Computed values

At the HSE06 level, a defect pair of Sn at the Zn position and Cl at the O position in zinc oxide shows a transition level ε(+/3+) measured from the VBM of 2.02 eV and a transition level ε(+/3+) measured down from the CBM of 0.51 eV.

According to DD-RSH-CAM, the Ta interstitial in m-hafnium oxide has a transition level ε(4+/5+) measured from the VBM of 2.80 eV, a transition level ε(4+/5+) measured down from the CBM of 4.06 eV, a transition level ε(3+/4+) measured from the VBM of 3.68 eV, a transition level ε(3+/4+) measured down from the CBM of 3.19 eV, a transition level ε(2+/3+) measured from the VBM of 4.02 eV and a transition level ε(2+/3+) measured down from the CBM of 2.85 eV.

According to PBE0, Ca on Al's site next to interstitial H in alpha-Al2O3 (R-3c) has a transition level ε(+/2+) measured from the VBM of 0.61 eV, a transition level ε(0/+) measured from the VBM of 1.08 eV and a transition level ε(2-/0) measured from the VBM of 6.35 eV.

According to HSE06, Ni on Mg's site in BaMg3(CO3)4 (R32) has a transition level ε(-/0) measured from the VBM of 4.98 eV, a transition level ε(-/0) measured down from the CBM of 1.83 eV, a transition level ε(2-/-) measured from the VBM of 5.87 eV, a transition level ε(2-/-) measured down from the CBM of 0.94 eV, a transition level ε(4-/2-) measured from the VBM of 6.34 eV and a transition level ε(4-/2-) measured down from the CBM of 0.48 eV.

At the r2SCAN with HSE06 band edges level, K at the Ba position in Ba4Nb2O9 (P63/m) (4f position, fractional coordinates 1/3, 2/3, 0.14) (remark: further charges may be stable) shows a transition level ε(-/+) measured from the VBM of 1.11 eV and a transition level ε(-/+) measured down from the CBM of 4.05 eV.

At the HSE06 level, N at the O position in stibioclaudetite (SbAsO3) (site multiplicity 4, Wyckoff letter e, coordinates 0.35 0.64 0.45) shows a transition level ε(-/0) measured from the VBM of 1.28 eV and a transition level ε(-/0) measured down from the CBM of 3.22 eV.

At the HSE06 level, the Y self-interstitial in yttrium fluoride (P63/m) shows a transition level ε(2+/3+) measured from the VBM of 7.95 eV, a transition level ε(2+/3+) measured down from the CBM of 2.48 eV, a transition level ε(0/2+) measured from the VBM of 8.21 eV and a transition level ε(0/2+) measured down from the CBM of 2.22 eV.

At the HSE06 level, interstitial H in Ba3Sc4O9 (R-3m) shows a transition level ε(-/+) measured from the VBM of 3.10 eV and a transition level ε(-/+) measured down from the CBM of 1.85 eV.